Within r²SCAN, NiSi(010)/Si(001) contact with In dopant atoms on interfacial Si sites (1.69×10¹⁴ atoms/cm²) (remark: an idealized interface; this method failed its lab check) is found to have an n-type Schottky barrier height of 0.57 eV and a Schottky barrier height to p-type material, φBp of 0.21 eV. the Ga(010)/TiO₂(101) (anatase type) interface was studied in r2SCAN+rVV10 with HSE06 band edges, where its n-type SBH equals 0.13 eV. Within r2SCAN with HSE06 band edges, Ir on InAs(110) (remark: this method failed a lab check: a barrier's change between two contacts on one III–V crystal; this method failed a lab check: a barrier's change between two nitrides or other such compounds on Si or Ge) is found to have an n-type SBH of -0.568 eV and a p-type SBH of 0.818 eV. Within r2SCAN with HSE06 band edges, Mo2N on In2AsP(001) (remark: this method failed its lab check) is found to have an n-type SBH of -0.14 eV and a p-type SBH of 0.89 eV. Within r2SCAN with HSE06 band edges, InAs(001) covered by Mo₃Ga (remark: this method failed its lab check) is found to have an n-type SBH of -0.43 eV and a p-type SBH of 0.68 eV. Within r2SCAN+rVV10 with HSE06 band edges, VB(010) deposited on tetragonal HfO₂(100) (remark: this method failed a lab check: a barrier's change between two metals on one substrate) is found to have an n-type SBH of 1.93 eV and a p-type SBH of 4.38 eV. Within HSE06, O interstitial at the ZrSi₂(010)/Si(001) interface (1.69×10¹⁴ atoms/cm²) (remark: an idealized interface; the same calculation in r2SCAN failed its lab check) is found to have an n-type Schottky barrier height of 0.31 eV and a Schottky barrier height to p-type material, φBp of 0.84 eV. 4H-SiC(000-1) covered by PtZn was studied in r2SCAN with HSE06 band edges (remark: this method failed its lab check), where its n-type SBH equals 1.20 eV and its p-type SBH equals 1.94 eV. Within r2SCAN with HSE06 band edges, ScNiSi on 6H-SiC(0001) (remark: this method failed its lab check) is found to have an n-type SBH of 0.77 eV and a p-type SBH of 2.14 eV. Within r2SCAN with HSE06 band edges, diamond(110) covered by Ti₅Si₃ (remark: this method failed its lab check) is found to have an n-type SBH of 4.49 eV and a p-type SBH of 0.81 eV. Within r2SCAN with hybrid band edges, GaN covered by a-Nb₀.₉Hf₀.₁O₂.₄₅ (remark: a learned potential made the glass; this method failed a lab check: barrier for electrons) is found to have a ΔEc (barrier for electrons) of 0.865 eV. Fm-3m Ag(100) on Cc Ga2Se3(010) was studied in r2SCAN+rVV10 with HSE06 band edges (remark: this method failed a lab check: a barrier's change between two metals on one substrate), where its n-type SBH equals 1.10 eV and its p-type SBH equals 0.956 eV. Within r2SCAN with HSE06 band edges, ZnSe(001) covered by Ru (remark: this method failed a lab check: a barrier's change between two contacts on one III–V crystal; this method failed a lab check: a barrier's change between two nitrides or other such compounds on Si or Ge) is found to have an n-type SBH of 1.56 eV and a p-type SBH of 0.73 eV. Within r2SCAN+rVV10 with HSE06 band edges, Pt(110) deposited on Bi₂Sn₂O₇(110) (remark: this method failed a lab check: a barrier's change between two metals on one substrate) is found to have an n-type SBH of 1.27 eV and a p-type SBH of 2.24 eV. P21/m Ta2Se3(10-1) on Amm2 BaTiO3(010) was studied in r2SCAN+rVV10 with HSE06 band edges (remark: this method failed a lab check: a barrier's change between two metals on one substrate), where its n-type SBH equals 0.195 eV and its p-type SBH equals 3.32 eV. Within r2SCAN+rVV10 with HSE06 band edges, WN(10-10) deposited on HgCdTe₂(001) [zincblende (100)] (remark: this method failed a lab check: a barrier's change between two metals on one substrate) is found to have an n-type SBH of 0.37 eV and a p-type SBH of 0.06 eV. SiGe(110) covered by YPt₂ was studied in r2SCAN with HSE06 band edges (remark: this method failed its lab check), where its n-type SBH equals 0.58 eV and its p-type SBH equals 0.45 eV. TiAl(110) deposited on Y₃Al₅O₁₂(100) was studied in r2SCAN+rVV10 with HSE06 band edges (remark: this method failed a lab check: a barrier's change between two metals on one substrate), where its n-type SBH equals 1.26 eV and its p-type SBH equals 4.98 eV. the Zn(10-10)/monolayer arsenene junction was studied in r2SCAN+rVV10 with HSE06 band edges (remark: this method failed a lab check: a barrier's change between two contacts, against spectra), where its n-type SBH equals 0.767 eV and its p-type SBH equals 1.338 eV. Within r²SCAN, H_i at the CoSi₂(001)/Si(001) interface, half plane of Co (1.69×10¹⁴ atoms/cm²) (remark: an idealized interface; this method failed its lab check) is found to have an n-type Schottky barrier height of 0.55 eV and a Schottky barrier height to p-type material, φBp of 0.23 eV. Within r2SCAN with HSE06 band edges, AlSb(110) covered by PdSb₂ (remark: this method failed its lab check) is found to have an n-type SBH of 0.99 eV and a p-type SBH of 0.58 eV. Within r2SCAN with HSE06 band edges, ZnO(000-1) covered by VB₂ (remark: this method failed its lab check) is found to have an n-type SBH of 0.29 eV and a p-type SBH of 2.20 eV. Pt(100) deposited on monoclinic HfO₂(10-1) was studied in r2SCAN+rVV10 with HSE06 band edges (remark: this method failed a lab check: a barrier's change between two metals on one substrate), where its n-type SBH equals 3.04 eV and its p-type SBH equals 2.62 eV. Experiment gives Pt on HfO2 a Schottky barrier for electrons of 3.3 eV (film, from band gap minus valence band offset, XPS) and a Schottky barrier for holes of 2.8 eV (film, valence band top relative to Pt Fermi level, XPS). TaNi3 on CdTe(110) was studied in r2SCAN with HSE06 band edges (remark: this method failed its lab check), where its n-type SBH equals -0.06 eV and its p-type SBH equals 1.30 eV. ZnSe(001) covered by Yb₃Si₅ was studied in r2SCAN with HSE06 band edges (remark: this method failed a lab check: a barrier's change between two contacts on one III–V crystal; this method failed a lab check: a barrier's change between two nitrides or other such compounds on Si or Ge), where its n-type SBH equals 0.73 eV and its p-type SBH equals 1.56 eV. Sc5Si3 on Si(110), with segregated F was studied in r2SCAN with HSE06 band edges (remark: this method failed its lab check), where its n-type SBH equals 0.20 eV and its p-type SBH equals 0.92 eV. Within r2SCAN+rVV10 with HSE06 band edges, Fm-3m Ag(100) on Pm-3m SrTiO3(100) (remark: this method failed a lab check: a barrier's change between two metals on one substrate) is found to have an n-type SBH of 0.20 eV and a p-type SBH of 3.13 eV. NbRu(111) deposited on CaZn₂As₂(10-11) was studied in r2SCAN+rVV10 with HSE06 band edges (remark: this method failed a lab check: a barrier's change between two metals on one substrate), where its n-type SBH equals 0.87 eV and its p-type SBH equals 0.35 eV. amorphous HfO2 on 3C-SiC was studied in r2SCAN with hybrid band edges (remark: a learned potential made the glass; this method failed its lab check), where its ΔEc (barrier for electrons) equals 2.367 eV and its ΔEv (barrier for holes) equals 1.643 eV. When the interface of HfO2 with SiC (4H) is measured, the conduction band offset is 1.1 eV (HfO2's edge is the higher). When the interface of SiC with HfO2 (amorphous) is measured, the valence band offset is 1.74 eV (in size, film, approximate). Within r2SCAN+rVV10 with HSE06 band edges, Ti(0001) deposited on BaTi₂O₅(001) (remark: this method failed a lab check: a barrier's change between two metals on one substrate) is found to have an n-type SBH of 0.244 eV and a p-type SBH of 3.33 eV. Ho on 4H-SiC(0001) was studied in r2SCAN with HSE06 band edges (remark: this method failed its lab check; 4f levels left out), where its n-type SBH equals 1.36 eV and its p-type SBH equals 1.77 eV. Within r2SCAN+rVV10 with HSE06 band edges, the As(01-12)/monolayer ZrS₃ junction (remark: this method failed a lab check: a barrier's change between two contacts, against spectra) is found to have an n-type SBH of 0.175 eV and a p-type SBH of 1.849 eV.